Compound & Symmetry & System & Theory & Result \\
\hline
Ba$_{2}$Bi & I4/mmm & (001)-plane biaxial strain: +1% & PET-OMAD-S (machine-learned potential) & strain energy 1.051 meV atom⁻¹; average in-plane normal stress (+ tensile, − compressive) 0.387 GPa \\
ceria (CeO2) & Fm-3m & +2% biaxial strain in the (001) plane, other dimensions held & LAK & strain energy 13.08 meV atom⁻¹; average in-plane normal stress (+ tensile, − compressive) 8.196 GPa \\
cubic diamond (C) & - & +1.6% biaxial (001) strain at constant perpendicular cell length & GFN1-xTB (tight binding) & strain energy 11.43 meV atom⁻¹; average in-plane normal stress (+ tensile, − compressive) 19.93 GPa \\
Ti$_{3}$CN$_{2}$ & Immm & -2.4% biaxial (001) strain at constant perpendicular cell length & PET-OMAD-S (machine-learned potential) & strain energy 24.25 meV atom⁻¹; average in-plane normal stress (+ tensile, − compressive) -17.87 GPa \\
Ca2ZnN2 & I4/mmm & +1.6% biaxial strain in the (001) plane & PBE & strain energy 3.548 meV atom⁻¹; average in-plane normal stress (+ tensile, − compressive) 2.354 GPa; hole effective mass m$_{h}$* harmonically averaged over directions 0.760 m₀ \\
ordered W$_{0.5}$Mo$_{0.5}$S$_{2}$ & - & atomically thin sheet, under an in-plane biaxial strain of +0.75% & PBE & strain energy 1.492 meV atom⁻¹; mean normal membrane stress (tension positive) 1.235 N/m \\
γ-ZrH & - & under +2.25% shear between [001] and [100] & PET-OMat-S (machine-learned potential) & strain energy 0.974 meV atom⁻¹; shear component of the stress tensor 1.004 GPa \\
K$_{2}$PtBr$_{4}$ & P4/mmm & (001)-plane biaxial strain: +2% & r2SCAN & strain energy 2.265 meV atom⁻¹; average in-plane normal stress (+ tensile, − compressive) 0.547 GPa \\
ZnTe & F-43m & +0.5% biaxial strain in the (111) plane & RPBE & strain energy 0.400 meV atom⁻¹; average in-plane normal stress (+ tensile, − compressive) 0.407 GPa \\
rutile IrO$_{2}$ & - & (001)-plane biaxial strain: -2.4% & SevenNet-0 (machine-learned potential) & strain energy 9.169 meV atom⁻¹; average in-plane normal stress (+ tensile, − compressive) -5.832 GPa \\
ordered Ge$_{0.5}$Si$_{0.5}$C & P$\bar{6}$m2 & uniaxially strained by -3% along [1$\bar{1}$00], zero transverse strain & PET-OMat-S+D3(BJ) (machine-learned potential) & strain energy 18.31 meV atom⁻¹; σ (uniaxial, tension positive) -14.39 GPa \\
Ti4VCN4 & R3m & -0.75% biaxial strain in the (0001) plane & GFN1-xTB (tight binding) & strain energy 1.196 meV atom⁻¹; average in-plane normal stress (+ tensile, − compressive) -3.549 GPa \\
LiBO$_{2}$ & I$\bar{4}$2d & (001)-plane biaxial strain: +0.75% & PW91 & strain energy 0.470 meV atom⁻¹; average in-plane normal stress (+ tensile, − compressive) 1.657 GPa \\
zinc-blende AlP & F$\bar{4}$3m & -1% uniaxial strain parallel to [111] & GFN1-xTB (tight binding) & strain energy 0.748 meV atom⁻¹; σ (uniaxial, tension positive) -1.162 GPa \\
ordered In$_{0.5}$Ga$_{0.5}$N & P$\bar{4}$m2 & -2.4% uniaxial strain parallel to [001] & GFN1-xTB (tight binding) & strain energy 1.840 meV atom⁻¹; σ (uniaxial, tension positive) -1.630 GPa \\
periclase (MgO) & - & (001)-plane biaxial strain: -1.5% & vdW-DF-cx & strain energy 4.559 meV atom⁻¹; average in-plane normal stress (+ tensile, − compressive) -5.488 GPa \\
fcc Cu & - & -2.25% biaxial (001) strain at constant perpendicular cell length & SevenNet-0 (machine-learned potential) & strain energy 12.14 meV atom⁻¹; average in-plane normal stress (+ tensile, − compressive) -7.846 GPa \\
C15 SrIr$_{2}$ & - & (001)-plane biaxial strain: -3% & PET-MAD-S 1.6 (machine-learned potential) & strain energy 20.03 meV atom⁻¹; average in-plane normal stress (+ tensile, − compressive) -5.816 GPa \\
K2PdBr4 & P4/mmm & +3% uniaxial strain along [001] & SevenNet-l3i5 (machine-learned potential) & strain energy 1.636 meV atom⁻¹; σ (uniaxial, tension positive) 0.478 GPa \\
zinc-blende ZnSe & F$\bar{4}$3m & +2.4% biaxial (001) strain at constant perpendicular cell length & PBE & strain energy 9.067 meV atom⁻¹ \\
ordered Ge$_{0.25}$Si$_{0.75}$ & P3m1 & -3% biaxial (0001) strain at constant perpendicular cell length & Tersoff (force field) & strain energy 28.48 meV atom⁻¹; average in-plane normal stress (+ tensile, − compressive) -7.831 GPa \\
ordered Mg$_{0.5}$Zn$_{0.5}$O & R3m & +2.25% uniaxial strain parallel to [11$\bar{2}$0] & PBE+D3 & strain energy 1.956 meV atom⁻¹; σ (uniaxial, tension positive) 2.203 GPa \\
HfSiC$_{2}$ & R3m & (0001)-plane biaxial strain: +0.5% & LDA & strain energy 0.671 meV atom⁻¹; average in-plane normal stress (+ tensile, − compressive) 1.725 GPa \\